Within r2SCAN+U+rVV10, C4H20MnN2O10S2 (P-1) is found to have a density of states effective mass for electrons of 2.0 m0, a conduction band effective density of states Nc at 300 K of 7.3e+19 cm^-3, an energy separation to the next conduction band of the same spin of 0.04 eV, a density-of-states mass md* for holes of 15 m0, a hole effective density of states (Nv) at 300 K of 1.5e+21 cm^-3 and a valence-band separation Ev1 − Ev2 within the VBM spin channel of 0.06 eV.
Within r2SCAN+rVV10, InNpSnCl6 (P-31c, No. 163) is found to have a density of states effective mass for electrons of 13 m0, a conduction band effective density of states Nc at 300 K of 1.2e+21 cm^-3, an energy separation to the next conduction band of the same spin of 0.00 eV, an E_CBM(opposite spin) − E_CBM of 0.60 eV, a hole mass of 37 m0 and a density-of-states mass md* for holes of 12 m0.